According to r2SCAN meta-GGA, Mg$_8$In$_3$ intermetallic (space group C2/m, monoclinic) has a plasma frequency ω$_p$ of 6.80 eV, a root mean square (RMS) electron velocity on the Fermi surface of 10.2 ×10⁵ m/s, a product of electrical resistivity ρ and carrier mean free path λ of 11.5 ×10⁻¹⁶ Ω m², a minimum plasma energy ħω_p of 6.42 eV, a ħω_p (max) of 7.06 eV and a resistivity–mean free path product along the best axis of 10.7 ×10⁻¹⁶ Ω m². According to r²SCAN+U+rVV10, Cr(SO4)2 (space group C2/m) has a plasma frequency ω$_p$ of 0.95 eV, a root mean square (RMS) electron velocity on the Fermi surface of 1.55 ×10⁵ m/s, a product of electrical resistivity ρ and carrier mean free path λ of 96.3 ×10⁻¹⁶ Ω m², a minimum plasma energy ħω_p of 0.26 eV, a ħω_p (max) of 1.60 eV and a resistivity–mean free path product along the best axis of 36.6 ×10⁻¹⁶ Ω m². At the r2SCAN meta-GGA level, WAs$_2$ (tungsten arsenide) (space group Cmc2$_1$, orthorhombic) shows a plasma frequency ω$_p$ of 2.13 eV, a root mean square (RMS) electron velocity on the Fermi surface of 4.11 ×10⁵ m/s, a product of electrical resistivity ρ and carrier mean free path λ of 50.0 ×10⁻¹⁶ Ω m², a minimum plasma energy ħω_p of 1.74 eV, a ħω_p (max) of 2.30 eV and a resistivity–mean free path product along the best axis of 39.1 ×10⁻¹⁶ Ω m². According to r2SCAN meta-GGA, Mg12InGa6 (space group R-3) has a plasma frequency ω$_p$ of 5.21 eV, a root mean square (RMS) electron velocity on the Fermi surface of 7.97 ×10⁵ m/s, a product of electrical resistivity ρ and carrier mean free path λ of 15.3 ×10⁻¹⁶ Ω m², a minimum plasma energy ħω_p of 5.15 eV, a ħω_p (max) of 5.33 eV and a resistivity–mean free path product along the best axis of 14.5 ×10⁻¹⁶ Ω m². According to r²SCAN+rVV10, Eu3In2P4 (space group Pnnm) has a plasma frequency ω$_p$ of 0.75 eV, a root mean square (RMS) electron velocity on the Fermi surface of 2.05 ×10⁵ m/s, a product of electrical resistivity ρ and carrier mean free path λ of 193 ×10⁻¹⁶ Ω m², a minimum plasma energy ħω_p of 0.42 eV, a ħω_p (max) of 1.11 eV and a resistivity–mean free path product along the best axis of 100 ×10⁻¹⁶ Ω m². At the r2SCAN meta-GGA level, CdMo$_6$Se$_8$ (cadmium molybdenum selenide) (space group R$\bar{3}$, rhombohedral) shows a plasma frequency ω$_p$ of 1.29 eV, a root mean square (RMS) electron velocity on the Fermi surface of 1.48 ×10⁵ m/s, a product of electrical resistivity ρ and carrier mean free path λ of 47.7 ×10⁻¹⁶ Ω m², a minimum plasma energy ħω_p of 1.28 eV, a ħω_p (max) of 1.30 eV and a resistivity–mean free path product along the best axis of 43.7 ×10⁻¹⁶ Ω m². According to r2SCAN meta-GGA, Y$_3$Al$_2$Ge$_4$ (yttrium aluminum germanide) (space group C2/m, monoclinic) has a plasma frequency ω$_p$ of 2.75 eV, a root mean square (RMS) electron velocity on the Fermi surface of 3.99 ×10⁵ m/s, a product of electrical resistivity ρ and carrier mean free path λ of 29.0 ×10⁻¹⁶ Ω m², a minimum plasma energy ħω_p of 2.17 eV, a ħω_p (max) of 3.07 eV and a resistivity–mean free path product along the best axis of 23.0 ×10⁻¹⁶ Ω m². At the r2SCAN meta-GGA level, Pd$_8$GaBi$_2$ intermetallic (space group C2/m, monoclinic) shows a plasma frequency ω$_p$ of 4.17 eV, a root mean square (RMS) electron velocity on the Fermi surface of 5.64 ×10⁵ m/s, a product of electrical resistivity ρ and carrier mean free path λ of 16.8 ×10⁻¹⁶ Ω m², a minimum plasma energy ħω_p of 3.98 eV, a ħω_p (max) of 4.46 eV and a resistivity–mean free path product along the best axis of 14.7 ×10⁻¹⁶ Ω m². At the r2SCAN meta-GGA level, Sc6Mg5Al (space group Cmmm) shows a plasma frequency ω$_p$ of 3.23 eV, a root mean square (RMS) electron velocity on the Fermi surface of 3.02 ×10⁵ m/s, a product of electrical resistivity ρ and carrier mean free path λ of 15.5 ×10⁻¹⁶ Ω m², a minimum plasma energy ħω_p of 2.94 eV, a ħω_p (max) of 3.60 eV and a resistivity–mean free path product along the best axis of 12.6 ×10⁻¹⁶ Ω m². At the r2SCAN meta-GGA level, Bi$_2$MnPtO$_8$ (bismuth manganese platinum oxide) (space group Cmmm, orthorhombic) shows a plasma frequency ω$_p$ of 2.39 eV, a root mean square (RMS) electron velocity on the Fermi surface of 3.50 ×10⁵ m/s, a product of electrical resistivity ρ and carrier mean free path λ of 33.7 ×10⁻¹⁶ Ω m², a minimum plasma energy ħω_p of 1.88 eV, a ħω_p (max) of 3.13 eV and a resistivity–mean free path product along the best axis of 20.9 ×10⁻¹⁶ Ω m². According to r2SCAN meta-GGA, La$_4$RhGe (lanthanum rhodium germanide) (space group C2/c, monoclinic) has a plasma frequency ω$_p$ of 2.19 eV, a root mean square (RMS) electron velocity on the Fermi surface of 2.76 ×10⁵ m/s, a product of electrical resistivity ρ and carrier mean free path λ of 30.2 ×10⁻¹⁶ Ω m², a minimum plasma energy ħω_p of 1.76 eV, a ħω_p (max) of 2.57 eV and a resistivity–mean free path product along the best axis of 22.3 ×10⁻¹⁶ Ω m². According to r²SCAN+rVV10, CrPo$_2$ (space group Pnnm, orthorhombic) has a plasma frequency ω$_p$ of 2.49 eV, a root mean square (RMS) electron velocity on the Fermi surface of 3.50 ×10⁵ m/s, a product of electrical resistivity ρ and carrier mean free path λ of 30.3 ×10⁻¹⁶ Ω m², a minimum plasma energy ħω_p of 2.36 eV, a ħω_p (max) of 2.55 eV and a resistivity–mean free path product along the best axis of 27.6 ×10⁻¹⁶ Ω m². At the r2SCAN meta-GGA level, YFe$_4$Ga$_8$ intermetallic (space group I4/mmm, tetragonal) shows a plasma frequency ω$_p$ of 2.89 eV, a root mean square (RMS) electron velocity on the Fermi surface of 3.43 ×10⁵ m/s, a product of electrical resistivity ρ and carrier mean free path λ of 21.8 ×10⁻¹⁶ Ω m², a minimum plasma energy ħω_p of 2.87 eV, a ħω_p (max) of 2.94 eV and a resistivity–mean free path product along the best axis of 21.2 ×10⁻¹⁶ Ω m². At the r2SCAN meta-GGA level, LaIn$_6$Sn intermetallic (space group Cmmm, orthorhombic) shows a plasma frequency ω$_p$ of 5.84 eV, a root mean square (RMS) electron velocity on the Fermi surface of 8.34 ×10⁵ m/s, a product of electrical resistivity ρ and carrier mean free path λ of 13.1 ×10⁻¹⁶ Ω m², a minimum plasma energy ħω_p of 5.70 eV, a ħω_p (max) of 5.95 eV and a resistivity–mean free path product along the best axis of 12.2 ×10⁻¹⁶ Ω m². At the r2SCAN meta-GGA level, Pd$_5$Ag$_4$Au intermetallic (space group P4/mmm, tetragonal) shows a plasma frequency ω$_p$ of 6.76 eV, a root mean square (RMS) electron velocity on the Fermi surface of 8.54 ×10⁵ m/s, a product of electrical resistivity ρ and carrier mean free path λ of 9.88 ×10⁻¹⁶ Ω m², a minimum plasma energy ħω_p of 6.17 eV, a ħω_p (max) of 7.04 eV and a resistivity–mean free path product along the best axis of 8.58 ×10⁻¹⁶ Ω m². According to r2SCAN meta-GGA, ZrPdZn2 (space group Cmcm) has a plasma frequency ω$_p$ of 3.84 eV, a root mean square (RMS) electron velocity on the Fermi surface of 3.62 ×10⁵ m/s, a product of electrical resistivity ρ and carrier mean free path λ of 13.4 ×10⁻¹⁶ Ω m², a minimum plasma energy ħω_p of 3.73 eV, a ħω_p (max) of 3.91 eV and a resistivity–mean free path product along the best axis of 12.8 ×10⁻¹⁶ Ω m². At the r²SCAN+rVV10 level, SrAuVTe$_3$ (strontium gold vanadium telluride) (space group P2$_1$/m, monoclinic) shows a plasma frequency ω$_p$ of 1.22 eV, a root mean square (RMS) electron velocity on the Fermi surface of 1.63 ×10⁵ m/s, a product of electrical resistivity ρ and carrier mean free path λ of 59.2 ×10⁻¹⁶ Ω m², a minimum plasma energy ħω_p of 0.86 eV, a ħω_p (max) of 1.57 eV and a resistivity–mean free path product along the best axis of 39.4 ×10⁻¹⁶ Ω m². According to r²SCAN+rVV10, Y4CI5 (space group C2/m) has a plasma frequency ω$_p$ of 1.63 eV, a root mean square (RMS) electron velocity on the Fermi surface of 2.58 ×10⁵ m/s, a product of electrical resistivity ρ and carrier mean free path λ of 56.3 ×10⁻¹⁶ Ω m², a minimum plasma energy ħω_p of 0.43 eV, a ħω_p (max) of 2.56 eV and a resistivity–mean free path product along the best axis of 26.5 ×10⁻¹⁶ Ω m². According to r2SCAN meta-GGA, Tb$_2$FeGa$_8$ intermetallic (space group P4/mmm, tetragonal) has a plasma frequency ω$_p$ of 3.70 eV, a root mean square (RMS) electron velocity on the Fermi surface of 5.55 ×10⁵ m/s, a product of electrical resistivity ρ and carrier mean free path λ of 21.4 ×10⁻¹⁶ Ω m², a minimum plasma energy ħω_p of 3.55 eV, a ħω_p (max) of 3.77 eV and a resistivity–mean free path product along the best axis of 20.6 ×10⁻¹⁶ Ω m². According to r2SCAN meta-GGA, PdAuBi (space group Cmcm) has a plasma frequency ω$_p$ of 4.80 eV, a root mean square (RMS) electron velocity on the Fermi surface of 7.84 ×10⁵ m/s, a product of electrical resistivity ρ and carrier mean free path λ of 17.6 ×10⁻¹⁶ Ω m², a minimum plasma energy ħω_p of 4.54 eV, a ħω_p (max) of 5.09 eV and a resistivity–mean free path product along the best axis of 16.9 ×10⁻¹⁶ Ω m². At the r2SCAN meta-GGA level, CaRhPdP$_2$ (calcium rhodium palladium phosphide) (space group I$\bar{4}$m2, tetragonal) shows a plasma frequency ω$_p$ of 3.93 eV, a root mean square (RMS) electron velocity on the Fermi surface of 4.59 ×10⁵ m/s, a product of electrical resistivity ρ and carrier mean free path λ of 17.4 ×10⁻¹⁶ Ω m², a minimum plasma energy ħω_p of 2.94 eV, a ħω_p (max) of 5.38 eV and a resistivity–mean free path product along the best axis of 10.2 ×10⁻¹⁶ Ω m². According to r²SCAN+rVV10, Sr2Au2BiSb (space group P-6m2) has a plasma frequency ω$_p$ of 1.32 eV, a root mean square (RMS) electron velocity on the Fermi surface of 7.33 ×10⁵ m/s, a product of electrical resistivity ρ and carrier mean free path λ of 225 ×10⁻¹⁶ Ω m², a minimum plasma energy ħω_p of 0.47 eV, a ħω_p (max) of 1.58 eV and a resistivity–mean free path product along the best axis of 162 ×10⁻¹⁶ Ω m². At the r2SCAN meta-GGA level, Ni$_2$ZnSi$_2$ (nickel zinc silicide) (space group P$\bar{3}$m1, trigonal) shows a plasma frequency ω$_p$ of 5.13 eV, a root mean square (RMS) electron velocity on the Fermi surface of 7.45 ×10⁵ m/s, a product of electrical resistivity ρ and carrier mean free path λ of 14.2 ×10⁻¹⁶ Ω m², a minimum plasma energy ħω_p of 5.13 eV, a ħω_p (max) of 5.14 eV and a resistivity–mean free path product along the best axis of 13.9 ×10⁻¹⁶ Ω m². According to r2SCAN meta-GGA, Y$_2$RhGa$_8$ intermetallic (space group P4/mmm, tetragonal) has a plasma frequency ω$_p$ of 5.29 eV, a root mean square (RMS) electron velocity on the Fermi surface of 7.88 ×10⁵ m/s, a product of electrical resistivity ρ and carrier mean free path λ of 14.5 ×10⁻¹⁶ Ω m², a minimum plasma energy ħω_p of 3.77 eV, a ħω_p (max) of 5.90 eV and a resistivity–mean free path product along the best axis of 11.9 ×10⁻¹⁶ Ω m². At the r2SCAN meta-GGA level, PrZnSn intermetallic (space group P6$_3$/mmc, hexagonal) shows a plasma frequency ω$_p$ of 2.12 eV, a root mean square (RMS) electron velocity on the Fermi surface of 4.77 ×10⁵ m/s, a product of electrical resistivity ρ and carrier mean free path λ of 55.4 ×10⁻¹⁶ Ω m², a minimum plasma energy ħω_p of 1.40 eV, a ħω_p (max) of 2.40 eV and a resistivity–mean free path product along the best axis of 45.1 ×10⁻¹⁶ Ω m². According to r2SCAN meta-GGA, Ca$_3$Mg$_7$Ga$_4$ intermetallic (space group C2/m, monoclinic) has a plasma frequency ω$_p$ of 3.57 eV, a root mean square (RMS) electron velocity on the Fermi surface of 5.30 ×10⁵ m/s, a product of electrical resistivity ρ and carrier mean free path λ of 21.6 ×10⁻¹⁶ Ω m², a minimum plasma energy ħω_p of 3.03 eV, a ħω_p (max) of 4.05 eV and a resistivity–mean free path product along the best axis of 16.9 ×10⁻¹⁶ Ω m². According to r2SCAN meta-GGA, La2PtCu4Ge3 (space group P-4m2) has a plasma frequency ω$_p$ of 4.07 eV, a root mean square (RMS) electron velocity on the Fermi surface of 5.33 ×10⁵ m/s, a product of electrical resistivity ρ and carrier mean free path λ of 17.6 ×10⁻¹⁶ Ω m², a minimum plasma energy ħω_p of 3.05 eV, a ħω_p (max) of 4.49 eV and a resistivity–mean free path product along the best axis of 15.3 ×10⁻¹⁶ Ω m². At the r2SCAN meta-GGA level, Y$_4$Rh$_3$In intermetallic (space group P4/mmm, tetragonal) shows a plasma frequency ω$_p$ of 5.17 eV, a root mean square (RMS) electron velocity on the Fermi surface of 6.30 ×10⁵ m/s, a product of electrical resistivity ρ and carrier mean free path λ of 12.0 ×10⁻¹⁶ Ω m², a minimum plasma energy ħω_p of 5.06 eV, a ħω_p (max) of 5.23 eV and a resistivity–mean free path product along the best axis of 11.8 ×10⁻¹⁶ Ω m². According to r2SCAN meta-GGA, AsCeOSe$_2$ (space group P2$_1$/m, monoclinic) has a plasma frequency ω$_p$ of 2.15 eV, a root mean square (RMS) electron velocity on the Fermi surface of 2.24 ×10⁵ m/s, a product of electrical resistivity ρ and carrier mean free path λ of 55.6 ×10⁻¹⁶ Ω m², a minimum plasma energy ħω_p of 0.19 eV, a ħω_p (max) of 3.20 eV and a resistivity–mean free path product along the best axis of 33.1 ×10⁻¹⁶ Ω m². According to r2SCAN meta-GGA, Sc2Ga8Al (space group P4/mmm) has a plasma frequency ω$_p$ of 5.68 eV, a root mean square (RMS) electron velocity on the Fermi surface of 8.82 ×10⁵ m/s, a product of electrical resistivity ρ and carrier mean free path λ of 14.2 ×10⁻¹⁶ Ω m², a minimum plasma energy ħω_p of 5.07 eV, a ħω_p (max) of 5.96 eV and a resistivity–mean free path product along the best axis of 13.7 ×10⁻¹⁶ Ω m². At the r2SCAN meta-GGA level, Zr$_{12}$AuIn$_3$ intermetallic (space group P4/mmm, tetragonal) shows a plasma frequency ω$_p$ of 3.14 eV, a root mean square (RMS) electron velocity on the Fermi surface of 3.05 ×10⁵ m/s, a product of electrical resistivity ρ and carrier mean free path λ of 16.1 ×10⁻¹⁶ Ω m², a minimum plasma energy ħω_p of 2.90 eV, a ħω_p (max) of 3.26 eV and a resistivity–mean free path product along the best axis of 14.8 ×10⁻¹⁶ Ω m². At the r2SCAN meta-GGA level, Pt3Sb2 (space group P-3m1) shows a plasma frequency ω$_p$ of 5.73 eV, a root mean square (RMS) electron velocity on the Fermi surface of 7.87 ×10⁵ m/s, a product of electrical resistivity ρ and carrier mean free path λ of 13.1 ×10⁻¹⁶ Ω m², a minimum plasma energy ħω_p of 5.21 eV, a ħω_p (max) of 5.97 eV and a resistivity–mean free path product along the best axis of 11.8 ×10⁻¹⁶ Ω m².